First-principles data

Calculations on IrRh2Ni2Al5 in R3m with PET-OMat-S (machine-learned potential) yield a conventional cell volume (hexagonal axes, 30 atoms) of 391.8 Å³ and a volume per atom of 13.06 Å³.
With r2SCAN meta-GGA, we obtain for GdHg5 in P-62m a conventional cell volume of 144.4 Å³ and a number of formula units Z of 1.
Calculations on niobium tetratelluride (NbTe4) in P4/mcc with PET-MAD-S 1.6 (machine-learned potential) yield a conventional cell volume (10 atoms) of 303.8 Å³.
With r²SCAN+rVV10, we obtain for Mg2RuH6 in Fm-3m a conventional cell volume of 285.8 Å³ and a number of atoms in the cell of 36.